Computed values

| Formula | Space group | Case | Method | Result | measured |
|---|---|---|---|---|---|
| LiHfIrSi | F-43m | - | PET-MAD-S 1.6+D3(BJ) (machine-learned potential) | lowest optical phonon at the zone centre (negative if imaginary) 164.7 cm⁻¹; mean lattice thermal conductivity at 300 K 5.767 W/(m K); mean lattice thermal conductivity at 300 K with a single isotope of each element 5.837 W/(m K) | - |
| hexagonal diamond Sn | P6_3/mmc | -1.5% biaxial strain in the (0001) plane, other dimensions held | WC | lowest optical phonon at the zone centre (negative if imaginary) 29.67 cm⁻¹ | - |
| SrCd2Sn2 | I4/mmm | - | MACE-MPA-0 (machine-learned potential) | lowest optical phonon at the zone centre (negative if imaginary) -25.44 cm⁻¹ | - |
| Ta2CrFe | Fm-3m | - | HSE | lowest optical phonon at the zone centre (negative if imaginary) 174.0 cm⁻¹ | - |
| NaCdClBr2 | P2_1/m | - | MACE-MPA-0 (machine-learned potential) | lowest optical phonon at the zone centre (negative if imaginary) 38.67 cm⁻¹ | - |
| Ba3BeN2S | P4/mmm | - | r²SCAN | lowest optical phonon at the zone centre (negative if imaginary) -119.9 cm⁻¹ | - |
| CuAu-ordered GaAlAs2 | P-4m2 | at 4 GPa | GGA-PBEsol | lowest optical phonon at the zone centre (negative if imaginary) 75.03 cm⁻¹; mean lattice thermal conductivity at 300 K 38.16 W/(m K); lattice thermal conductivity across the c axis at 300 K 38.66 W/(m K); mean lattice thermal conductivity at 300 K with a single isotope of each element 38.65 W/(m K) | Al0.5Ga0.5As (alloy, F-43m) at ambient pressure: thermal conductivity = 11 W/(m K) (alloy) |
| IrRhIn2 | Fm-3m | - | GGA-PBEsol | lowest optical phonon at the zone centre (negative if imaginary) 114.9 cm⁻¹ | - |
| AuAlS2 | Pccm | - | MACE-MPA-0+D3(BJ) (machine-learned potential) | lowest optical phonon at the zone centre (negative if imaginary) 40.90 cm⁻¹ | - |
| Cu3Sn | P6_3/mmc | +1.5% biaxial strain in the (11-20) plane | HSE | lowest optical phonon at the zone centre (negative if imaginary) 85.48 cm⁻¹ | - |
| Pd3Se2 | R32 | at 7.5 GPa | MACE-MPA-0 (machine-learned potential) | lowest optical phonon at the zone centre (negative if imaginary) 97.83 cm⁻¹ | - |
| YZnSi | I4_1md | - | HISS | lowest optical phonon at the zone centre (negative if imaginary) 104.7 cm⁻¹ | - |